First-principles data

Compound  Space group  Theory  Result
triclinic Cs2KCmF6  P-1, No. 2  DFT (r2SCAN)  mean Bader basin volume (Cs) 37.2 Å³; mean Bader basin volume (K) 18.9 Å³; mean Bader basin volume (Cm) 17.5 Å³; mean Bader basin volume (F) 18.2 Å³
orthorhombic Au6Y2La  Immm, No. 71  DFT (r2SCAN)  mean Bader basin volume (La) 21.8 Å³; mean Bader basin volume (Y) 15.0 Å³; mean Bader basin volume (Au) 25.9 Å³
monoclinic CaFe2P2O8  C2/c, No. 15  r2SCAN+U  mean Bader basin volume (Ca) 12.2 Å³; mean Bader basin volume (Fe) 10.6 Å³; mean Bader basin volume (P) 2.8 Å³; mean Bader basin volume (O) 15.1 Å³
tetragonal PtRh3Sr2Sb4  P-4m2, No. 115  DFT (r2SCAN)  mean Bader basin volume (Sr) 18.7 Å³; mean Bader basin volume (Rh) 22.2 Å³; mean Bader basin volume (Pt) 24.8 Å³; mean Bader basin volume (Sb) 23.8 Å³
orthorhombic Sn7Ru2Y3  Cmmm, No. 65  DFT (r2SCAN)  mean Bader basin volume (Y) 17.9 Å³; mean Bader basin volume (Ru) 23.3 Å³; mean Bader basin volume (Sn) 27.3 Å³
monoclinic MnBi2Br8  C2/m, No. 12  r2SCAN+U+rVV10  mean Bader basin volume (Bi) 21.7 Å³; mean Bader basin volume (Mn) 12.2 Å³; mean Bader basin volume (Br) 34.3 Å³
orthorhombic TaGaSr4O8  Cmmm, No. 65  DFT (r2SCAN)  mean Bader basin volume (Sr) 16.6 Å³; mean Bader basin volume (Ga) 6.8 Å³; mean Bader basin volume (Ta) 8.6 Å³; mean Bader basin volume (O) 14.2 Å³
triclinic Ba2B10O17  P-1, No. 2  DFT (r2SCAN)  mean Bader basin volume (Ba) 24.5 Å³; mean Bader basin volume (B) 1.4 Å³; mean Bader basin volume (O) 14.7 Å³
cubic Mg23La6P  Fm-3m, No. 225  DFT (r2SCAN)  mean Bader basin volume (La) 29.0 Å³; mean Bader basin volume (Mg) 25.1 Å³; mean Bader basin volume (P) 31.4 Å³
Ta3FeRu4  Pmmm  DFT (r2SCAN)  mean Bader basin volume (Ta) 13.0 Å³; mean Bader basin volume (Fe) 11.4 Å³; mean Bader basin volume (Ru) 17.6 Å³
BaSeF  C2/m  r2SCAN+rVV10  mean Bader basin volume (Ba) 24.8 Å³; mean Bader basin volume (Se) 33.1 Å³; mean Bader basin volume (F) 14.4 Å³
rhombohedral ordered Sc2Mg0.5Zn0.5Ir  R-3m, No. 166  DFT (r2SCAN)  mean Bader basin volume (Sc) 11.1 Å³; mean Bader basin volume (Mg) 6.9 Å³; mean Bader basin volume (Ir) 36.2 Å³; mean Bader basin volume (Zn) 19.6 Å³
orthorhombic ZnGdKSe3  Cmcm, No. 63  r2SCAN+rVV10  mean Bader basin volume (K) 21.6 Å³; mean Bader basin volume (Gd) 17.1 Å³; mean Bader basin volume (Zn) 14.2 Å³; mean Bader basin volume (Se) 36.6 Å³
monoclinic AuYSrS3  P21/m, No. 11  DFT (r2SCAN)  mean Bader basin volume (Sr) 18.9 Å³; mean Bader basin volume (Y) 14.2 Å³; mean Bader basin volume (Au) 21.3 Å³; mean Bader basin volume (S) 29.0 Å³
tetragonal Zn5Pd4Ti  P4/mmm, No. 123  DFT (r2SCAN)  mean Bader basin volume (Ti) 12.3 Å³; mean Bader basin volume (Pd) 16.8 Å³; mean Bader basin volume (Zn) 12.6 Å³
La5Rh2O12  C2/m  DFT (r2SCAN)  mean Bader basin volume (La) 18.9 Å³; mean Bader basin volume (Rh) 10.8 Å³; mean Bader basin volume (O) 14.5 Å³
orthorhombic PdRbCsSe2  Imm2, No. 44  r2SCAN+rVV10  mean Bader basin volume (Cs) 35.0 Å³; mean Bader basin volume (Rb) 28.5 Å³; mean Bader basin volume (Pd) 22.7 Å³; mean Bader basin volume (Se) 32.9 Å³
tetragonal WUK2O6  I4/mmm, No. 139  r2SCAN+U  mean Bader basin volume (K) 16.9 Å³; mean Bader basin volume (U) 15.3 Å³; mean Bader basin volume (W) 9.7 Å³; mean Bader basin volume (O) 13.9 Å³
C12H20O5  C2  r2SCAN+rVV10  mean Bader basin volume (C) 7.9 Å³; mean Bader basin volume (H) 5.9 Å³; mean Bader basin volume (O) 15.0 Å³
tetragonal Ga4ZnPt3Sr2  P-4m2, No. 115  DFT (r2SCAN)  mean Bader basin volume (Sr) 18.0 Å³; mean Bader basin volume (Pt) 27.0 Å³; mean Bader basin volume (Zn) 17.2 Å³; mean Bader basin volume (Ga) 16.2 Å³
trigonal PbCaGeBr6  P-31c, No. 163  r2SCAN+rVV10  mean Bader basin volume (Ca) 13.7 Å³; mean Bader basin volume (Pb) 25.6 Å³; mean Bader basin volume (Ge) 17.4 Å³; mean Bader basin volume (Br) 38.9 Å³
orthorhombic CoHfSc2  Pnma, No. 62  DFT (r2SCAN)  mean Bader basin volume (Sc) 13.1 Å³; mean Bader basin volume (Hf) 26.1 Å³; mean Bader basin volume (Co) 27.1 Å³
monoclinic Au5GeBi2  Cm, No. 8  DFT (r2SCAN)  mean Bader basin volume (Au) 21.4 Å³; mean Bader basin volume (Ge) 15.8 Å³; mean Bader basin volume (Bi) 24.0 Å³
tetragonal AlBiTeCl4  I-4, No. 82  r2SCAN+rVV10  mean Bader basin volume (Bi) 26.2 Å³; mean Bader basin volume (Al) 4.5 Å³; mean Bader basin volume (Te) 40.3 Å³; mean Bader basin volume (Cl) 33.5 Å³
monoclinic CuYKSe3  P21/m, No. 11  r2SCAN+rVV10  mean Bader basin volume (K) 21.0 Å³; mean Bader basin volume (Y) 14.9 Å³; mean Bader basin volume (Cu) 13.8 Å³; mean Bader basin volume (Se) 35.8 Å³
orthorhombic GaCuNi14  Amm2, No. 38  DFT (r2SCAN)  mean Bader basin volume (Ni) 10.7 Å³; mean Bader basin volume (Cu) 10.6 Å³; mean Bader basin volume (Ga) 10.9 Å³
Ca2Pt7Si12  P-3  DFT (r2SCAN)  mean Bader basin volume (Ca) 12.8 Å³; mean Bader basin volume (Pt) 23.4 Å³; mean Bader basin volume (Si) 12.6 Å³
rhombohedral CuY8Te4Se3  R-3m, No. 166  r2SCAN+rVV10  mean Bader basin volume (Y) 16.8 Å³; mean Bader basin volume (Cu) 32.1 Å³; mean Bader basin volume (Te) 39.9 Å³; mean Bader basin volume (Se) 32.3 Å³
rhombohedral HgAg6F12  R-3, No. 148  DFT (r2SCAN)  mean Bader basin volume (Ag) 17.2 Å³; mean Bader basin volume (Hg) 18.0 Å³; mean Bader basin volume (F) 13.7 Å³
rhombohedral In2YNaBr6  R3, No. 146  r2SCAN+rVV10  mean Bader basin volume (Na) 9.3 Å³; mean Bader basin volume (Y) 14.6 Å³; mean Bader basin volume (In) 33.9 Å³; mean Bader basin volume (Br) 40.0 Å³
orthorhombic Ag2RbAsS4  I222, No. 23  r2SCAN+rVV10  mean Bader basin volume (Rb) 24.8 Å³; mean Bader basin volume (Ag) 22.2 Å³; mean Bader basin volume (As) 14.2 Å³; mean Bader basin volume (S) 27.2 Å³
Sc2MgRh3  P4/mmm  DFT (r2SCAN)  mean Bader basin volume (Sc) 9.9 Å³; mean Bader basin volume (Mg) 5.4 Å³; mean Bader basin volume (Rh) 23.5 Å³